Computed values

With r2SCAN, we obtain for Ca2NiRh3 [R-3m] an energy above the ground-state hull of 0.0 meV per atom, an E$_{coh}$ of 4.59 eV atom⁻¹, a N(E$_F$) of 0.78 per eV per atom, a Sommerfeld constant without mass enhancement of 11.04 mJ/(mol K²) and a density of 7.33 g/cm^3. With r2SCAN, we obtain for tetragonal titanium germanide (Ti$_3$Ge) [I$\bar{4}$] an energy above the ground-state hull of 16 meV per atom, an E$_{coh}$ of 4.97 eV atom⁻¹, a N(E$_F$) of 0.82 per eV per atom, a Sommerfeld constant without mass enhancement of 7.76 mJ/(mol K²) and a density of 5.36 g/cm^3. With r2SCAN, we obtain for Gd3ScO [Pm-3m] an energy above the ground-state hull of 116 meV per atom, an E$_{coh}$ of 4.96 eV atom⁻¹, a N(E$_F$) of 0.98 per eV per atom, a Sommerfeld constant without mass enhancement of 11.50 mJ/(mol K²) and a density of 7.42 g/cm^3. With r2SCAN+U, we obtain for Mn4O7F [P21] an energy above the ground-state hull of 51 meV per atom, a N(E$_F$) of 0.05 per eV per atom, a Sommerfeld constant without mass enhancement of 1.3 mJ/(mol K²) and a density of 5.06 g/cm^3. Calculations on cubic scandium nickel carbide (ScNi$_3$C) [Pm$\bar{3}$m] with r2SCAN yield an energy above the ground-state hull of 89 meV per atom, an E$_{coh}$ of 5.36 eV atom⁻¹, a N(E$_F$) of 0.64 per eV per atom, a Sommerfeld constant without mass enhancement of 7.55 mJ/(mol K²) and a density of 6.83 g/cm^3. With r2SCAN+U+rVV10, we obtain for rhombohedral sodium copper manganese iodide (Na$_2$CuMnI$_6$) [R3] an energy above the ground-state hull of 102 meV per atom, a N(E$_F$) of 0.54 per eV per atom, a Sommerfeld constant without mass enhancement of 12.7 mJ/(mol K²), a density of 4.47 g/cm^3 and a ΔE$_f$ with SOC of -0.785 eV atom⁻¹. With r2SCAN, we obtain for hexagonal Zn$_3$AuPdRhZr$_3$ [P$\bar{6}$] an energy above the ground-state hull of 8 meV per atom, an E$_{coh}$ of 4.45 eV atom⁻¹, a N(E$_F$) of 0.51 per eV per atom, a Sommerfeld constant without mass enhancement of 10.89 mJ/(mol K²), a density of 9.30 g/cm^3 and a ΔE$_f$ with SOC of -0.636 eV atom⁻¹. With r2SCAN+rVV10, we obtain for tetragonal AuAsTe$_2$ [P4/mmm] an energy above the ground-state hull of 80 meV per atom, an E$_{coh}$ of 2.94 eV atom⁻¹, a N(E$_F$) of 0.45 per eV per atom, a Sommerfeld constant without mass enhancement of 4.28 mJ/(mol K²), a density of 9.05 g/cm^3 and a ΔE$_f$ with SOC of 0.038 eV atom⁻¹. With r2SCAN, we obtain for monoclinic intermetallic Sr$_3$MgSn$_3$ [C2/m] an energy above the ground-state hull of 26 meV per atom, an E$_{coh}$ of 3.12 eV atom⁻¹, a N(E$_F$) of 0.23 per eV per atom, a Sommerfeld constant without mass enhancement of 3.78 mJ/(mol K²), a density of 4.66 g/cm^3 and a ΔE$_f$ with SOC of -0.716 eV atom⁻¹. With r2SCAN, we obtain for monoclinic niobium nickel phosphide (NbNi$_3$P$_2$) [Pm] an energy above the ground-state hull of 39 meV per atom, an E$_{coh}$ of 5.21 eV atom⁻¹, a N(E$_F$) of 0.34 per eV per atom, a Sommerfeld constant without mass enhancement of 4.80 mJ/(mol K²) and a density of 7.60 g/cm^3. Calculations on monoclinic intermetallic V$_2$MnPd$_8$ [C2/m] with r2SCAN yield an energy above the ground-state hull of 28 meV per atom, an E$_{coh}$ of 4.43 eV atom⁻¹, a N(E$_F$) of 0.62 per eV per atom, a Sommerfeld constant without mass enhancement of 15.9 mJ/(mol K²) and a density of 10.35 g/cm^3. With r2SCAN, we obtain for orthorhombic intermetallic BaCaAg$_3$ [Cmcm] an energy above the ground-state hull of 17 meV per atom, an E$_{coh}$ of 2.83 eV atom⁻¹, a N(E$_F$) of 0.48 per eV per atom, a Sommerfeld constant without mass enhancement of 5.70 mJ/(mol K²) and a density of 5.83 g/cm^3.